Calculations on Li2GdSiN3 [C2/m] with r2SCAN meta-GGA yield a bulk modulus of 86 GPa.